DFT results

We ran DFT (r2SCAN) on PdCs2SbP (P21/m) and found that its cell volume (Z = 2) is 358.9 Å³.
We ran r2SCAN+U on Ti2ScKO6 (Pc) and found that its cell volume (Z = 2) is 227.4 Å³.
When SrY3Ag4 (P4/mmm) is calculated with DFT (r2SCAN), the cell volume is 199.6 Å³ and the number of formula units Z is 1.
We ran SevenNet-0 (machine-learned potential) on SnVZr (I4/mmm) (remark: doubtful: it relaxed to a cell whose proportions differ from the given one's by over 8%) and found that its cell volume is 246.4 Å³ and its number of atoms in the cell is 12.
When YAlO3 (Pnma) is calculated with PET-OMat-S (machine-learned potential), the cell volume is 208.6 Å³ and the number of formula units Z is 4.
When C4H10CuN12 (P21/c) is calculated with r2SCAN+rVV10, the cell volume (Z = 2) is 458.5 Å³ and the volume per atom is 8.490 Å³.
When ZnCdMg2O4 (Cm) is calculated with DFT (r2SCAN), the cell volume is 206.0 Å³, the number of atoms in the cell is 16 and the volume per atom is 12.87 Å³.
We ran DFT (r2SCAN) on CsTe (Pbam) and found that its cell volume is 367.5 Å³ and its number of atoms in the cell is 8.
We ran DFT-LDA on SnHfTe4 (I-4) and found that its cell volume is 411.7 Å³ and its number of formula units Z is 2.
When Eu2AtF3 (P-3m1) is calculated with r2SCAN+rVV10, the cell volume (Z = 1) is 120.3 Å³.
When indium antimonate (P2/c) is calculated with optB86b-vdW, the cell volume is 147.7 Å³ and the number of formula units Z is 2.
We ran MACE-MPA-0 (machine-learned potential) on Al3PdSr (I4mm) and found that its cell volume is 210.8 Å³ and its number of formula units Z is 2.
When K3BO3 (P63/m) is calculated with DFT (PBEsol), the cell volume (14 atoms) is 323.3 Å³ and the volume per atom is 23.09 Å³.
When Pt3C (R-3c) is calculated with r2SCAN+rVV10, the cell volume (hexagonal axes) is 319.9 Å³, the number of atoms in the cell is 24 and the volume per atom is 13.33 Å³.
When MgHg (Pm-3m) is calculated with DFT (r2SCAN), the cell volume is 41.08 Å³ and the number of formula units Z is 1.
When GaB2As2P (Amm2) is calculated with r2SCAN+rVV10, the cell volume (24 atoms) is 479.7 Å³.
We ran DFT (r2SCAN) on Mo36N19 (Cm) and found that its cell volume (Z = 2) is 1305 Å³.
When IrMo2Ge2 (P4/mbm) is calculated with DFT (PBEsol), the cell volume is 149.6 Å³ and the number of atoms in the cell is 10.
We ran DFT (r2SCAN) on Mn2NiCoCa6O12 (R32) (remark: not the ground state) and found that its cell volume (hexagonal axes, Z = 3) is 757.8 Å³.
When RuGe (F-43m) is calculated with DFT (PBEsol), the cell volume is 158.9 Å³ and the number of atoms in the cell is 8.
We ran AM05 on WNi2 (P6/mmm) and found that its cell volume (Z = 1) is 35.71 Å³.
We ran optB88-vdW on Al2CuLiSe4 (I-4) and found that its cell volume is 365.2 Å³ and its number of atoms in the cell is 16.
When Zn3Pt (P4/mmm) is calculated with DFT (PBEsol), the cell volume (Z = 1) is 56.53 Å³ and the volume per atom is 14.13 Å³.
We ran DFT (r2SCAN) on NaCmSiO4 (Pnma) and found that its cell volume (28 atoms) is 390.9 Å³.
We ran DFT-LDA on Al3TaTi2 (Cmmm) and found that its cell volume is 185.8 Å³, its number of atoms in the cell is 12 and its volume per atom is 15.49 Å³.
When CsSrBrCl2 (P4/mmm) is calculated with DFT (PBE), the cell volume is 197.4 Å³ and the number of formula units Z is 1.
When orthorhombic SnTi3 is calculated with hybrid DFT (HSE06), the cell volume is 282.0 Å³ and the number of atoms in the cell is 16.
When Si4SO7 (R3) is calculated with MACE-MPA-0 (machine-learned potential), the cell volume (hexagonal axes) is 340.9 Å³ and the number of atoms in the cell is 36.
When CaKI2Br (Cmcm) is calculated with r2SCAN+rVV10, the cell volume is 731.8 Å³, the number of formula units Z is 4 and the volume per atom is 36.59 Å³.
We ran PET-OMat-S (machine-learned potential) on Bi2AlGa (P3m1) and found that its cell volume is 135.3 Å³ and its number of formula units Z is 1.
When Cr3Zn4O13 (P-43m) is calculated with r2SCAN+U, the cell volume is 521.0 Å³ and the number of atoms in the cell is 20.
When TmAu3 (Pmmn) is calculated with B3LYP, the cell volume is 163.9 Å³ and the number of formula units Z is 2.